| compound | theory | remark | result |
|---|---|---|---|
| amorphous Al–Mg–O–N (24 at.% Al, 21.3 at.% Mg, 49.8 at.% O and 4.9 at.% N) | r2SCAN+rVV10 | a learned potential made the glass | ⟨Z*⟩ of Al 2.55 e; ⟨Z*⟩ of Mg 1.97 e; ⟨Z*⟩ of N -2.13 e; ⟨Z*⟩ of O -1.86 e |
| amorphous Al36.7Hf2.8O60.6 | r2SCAN+rVV10 | a learned potential made the glass | ⟨Z*⟩ of Al 2.79 e; ⟨Z*⟩ of Hf 4.44 e; ⟨Z*⟩ of O -1.89 e |